Computed values

Cd2HgS3 (Imm2) | Stillinger-Weber (force field) | unit cell volume (Z = 2) 299.2 Å³
Ti3Cu4Ge2 (P-62m) | LDA | unit cell volume 120.6 Å³ | number of atoms in the cell 9
Lu4W3Mo3O24 (#1) | r²SCAN | conventional cell volume (34 atoms) 441.0 Å³
wurtzite AlP | r²SCAN | unit cell volume 82.25 Å³ | number of formula units Z 2
PtAu (#166) | EAM (force field) | conventional cell volume (hexagonal axes) 95.73 Å³ | number of formula units Z 3
Sr2FeMnO6 (#225) | PET-OMat-S (machine-learned potential) | unit cell volume (Z = 4) 476.4 Å³ | volume per atom 11.91 Å³
Sr4GeSe5 (#79) | vdW-DF2 | unit cell volume (Z = 2) 641.5 Å³
La2Zn2AlIn (#8) | HSE06 | unit cell volume 294.7 Å³ | number of formula units Z 2 | volume per atom 24.56 Å³
CoIn (#221) | LAK | cell volume V 33.21 Å³ | number of atoms in the cell 2
YCu (Pm-3m) | PBE | conventional cell volume (2 atoms) 42.18 Å³
Ru3Sn7 (#229) | revPBE+D3 | volume of the conventional unit cell (Z = 4) 810.8 Å³
TiSi3C4 (#156) | TM | unit-cell volume 87.39 Å³ | number of formula units Z 1
ReSTe (R3m) | PBE+D3(BJ) | unit cell volume (hexagonal axes) 180.8 Å³ | number of atoms in the cell 9
EuAg4Sb2 (#166) | PBEsol | unit cell volume (hexagonal axes) 451.1 Å³ | number of formula units Z 3
Sc4In2O (I4/mmm) | PBEsol | unit cell volume 278.1 Å³ | number of atoms in the cell 14
LiZn4As3 (Ibca) | r²SCAN | volume of the unit cell 1229 Å³ | number of formula units Z 8 | volume per atom 19.20 Å³
La4CuAu (#62) | r²SCAN | unit cell volume 701.8 Å³ | number of atoms in the cell 24 | volume per atom 29.24 Å³
BaMgSn6 (#123) | r²SCAN | volume of the conventional unit cell (8 atoms) 248.5 Å³
In2Ga2As3Sb (Pm) | PET-MAD-S 1.6 (machine-learned potential) | unit-cell volume 216.3 Å³ | number of atoms in the cell 8 | volume per atom 27.04 Å³
VRe (Imma) | PBEsol | cell volume 108.9 Å³ | number of formula units Z 4
GdBiV5O14(PO4) (#1) | r²SCAN | conventional cell volume (Z = 1) 378.8 Å³
LiCa3In (#63) | r²SCAN | unit-cell volume (20 atoms) 634.0 Å³ | volume per atom 31.70 Å³
Sc5Bi4Se (#71) | GAM | volume of the conventional unit cell (Z = 2) 537.2 Å³
LiAgUF8 (I-4m2) | r²SCAN | unit cell volume (22 atoms) 320.0 Å³ | volume per atom 14.54 Å³